Simulation summary

[LDA] ScGe2SbS5 (P3m1, No. 156): unit cell volume = 182.3 Å³, number of formula units Z = 1, volume per atom = 20.25 Å³
[PET-OMAD-S (machine-learned potential)] CsIn4Se3 (P4/mmm): cell volume (Z = 1) = 264.7 Å³, volume per atom = 33.09 Å³
[r2SCAN+rVV10] Y2SiCl2 (R-3m, No. 166): unit cell volume (hexagonal axes) = 391.9 Å³, number of atoms in the cell = 15
[r2SCAN] Eu2Au3Al4Si2 (Cmmm): cell volume V (Z = 2) = 438.7 Å³
[EAM (force field)] FeCoNi2 (F-43m, No. 216): unit-cell volume = 180.9 Å³, number of formula units Z = 4, volume per atom = 11.31 Å³
[PBE+U] Cr3AsO7 (R3m, No. 160): cell volume (hexagonal axes) = 417.8 Å³, number of formula units Z = 3
[HSE06] Cd3HgSb4As4 (R3m, No. 160): cell volume V (hexagonal axes) = 921.0 Å³, number of formula units Z = 3
[r2SCAN] MgTiN2 (I41/amd): cell volume V (16 atoms) = 155.0 Å³
[PET-OMAD-S (machine-learned potential)] K6Au2Se3S (R3, No. 146): cell volume V (hexagonal axes) = 1196 Å³, number of atoms in the cell = 36
[r2SCAN+U] TiV2O6 (Pbcn, No. 60): unit cell volume (36 atoms) = 358.9 Å³
[PBEsol] Ga5As4Sb (Cm, No. 8): unit cell volume = 475.1 Å³, number of formula units Z = 2
[r2SCAN] BaMn2Pb2 (Fmmm, No. 69): cell volume V = 575.7 Å³, number of atoms in the cell = 20, volume per atom = 28.79 Å³
[r2SCAN] AgCuSe (P4/nmm, No. 129): unit cell volume (6 atoms) = 105.3 Å³
[r2SCAN] Zr2Se3 (C2/m, No. 12): unit cell volume = 465.0 Å³, number of formula units Z = 4
[r2SCAN+rVV10] PtTiF7 (C2, No. 5): unit cell volume (72 atoms) = 962.6 Å³
[r2SCAN] Sr3Ir4Ga4 (I-43m, No. 217): cell volume (Z = 2) = 465.7 Å³
[PET-OMat-S (machine-learned potential)] Ag5Si (Amm2, No. 38): conventional cell volume (Z = 2) = 206.7 Å³
[MACE-MPA-0 (machine-learned potential)] W2PtNi (Pmm2, No. 25): unit cell volume (4 atoms) = 58.23 Å³
[MACE-MPA-0 (machine-learned potential)] Sr2TaSnO6 (P4/mmm, No. 123): volume of the conventional unit cell = 140.6 Å³, number of atoms in the cell = 10, volume per atom = 14.06 Å³
[PBEsol] Li2AuSb (F-43m, No. 216): cell volume V (16 atoms) = 277.2 Å³
[HSE06] LaAl2B2 (P-3m1, No. 164): unit cell volume = 82.08 Å³, number of atoms in the cell = 5
[MACE-MPA-0 (machine-learned potential)] Pt2Ni3Cu (P4/mmm, No. 123): unit-cell volume = 76.84 Å³, number of formula units Z = 1, volume per atom = 12.81 Å³
[MACE-MPA-0 (machine-learned potential)] WAl5 (R32, No. 155): cell volume V (hexagonal axes) = 272.2 Å³, number of atoms in the cell = 18
[HSEsol] CdZn2Te3 (Cc, No. 9): unit cell volume (Z = 4) = 715.4 Å³
[r2SCAN] KPtF6 (R-3, No. 148): cell volume (hexagonal axes, Z = 3) = 346.3 Å³
[rev-vdW-DF2] β-ZrI2: unit cell volume = 381.1 Å³, number of atoms in the cell = 12
[PBEsol] HgZnSeTe (Cc, No. 9): volume of the conventional unit cell = 449.9 Å³, number of formula units Z = 4, volume per atom = 28.12 Å³
[HSE06] CdSn2O5 (Cmcm): cell volume V = 447.7 Å³, number of formula units Z = 4
[PET-OMat-S (machine-learned potential)] MnCoAl2 (P4/mmm, No. 123): unit cell volume = 48.63 Å³, number of formula units Z = 1
[r2SCAN] La4Rh2Sn (Cc, No. 9): unit cell volume (Z = 4) = 796.6 Å³, volume per atom = 28.45 Å³
[LAK] Zr5Bi3As (P63/mcm): unit cell volume = 424.5 Å³, number of atoms in the cell = 18, volume per atom = 23.58 Å³
[PET-OMat-S (machine-learned potential)] Ni2AuSn (I4/mmm): cell volume V (Z = 4) = 237.5 Å³, volume per atom = 14.84 Å³